{"formula": "NaRuO3", "sg": "Pnma", "xc": "DFT (r2SCAN)", "G-modulus [GPa]": 98, "elastic modulus [GPa]": 244}
{"formula": "In9Ir2Sr", "sg": "P6/mmm", "xc": "DFT (r2SCAN)", "G-modulus [GPa]": 31.2, "elastic modulus [GPa]": 81.3, "Poisson's ratio": 0.30, "density ρ [g/cc]": 8.51, "incompressibility K [GPa]": 66.6, "A^U": 0.26}
{"formula": "Ag3Zn3Al", "sg": "P63/m", "xc": "DFT (r2SCAN)", "G-modulus [GPa]": 35.7, "elastic modulus [GPa]": 96.3, "Poisson's ratio": 0.35, "density ρ [g/cc]": 8.36, "incompressibility K [GPa]": 105, "A^U": 0.05}
{"formula": "CuGePS", "sg": "R3m", "xc": "DFT (r2SCAN)", "G-modulus [GPa]": 46.8, "elastic modulus [GPa]": 119, "Poisson's ratio": 0.27, "density ρ [g/cc]": 4.42, "incompressibility K [GPa]": 86.4, "A^U": 0.56}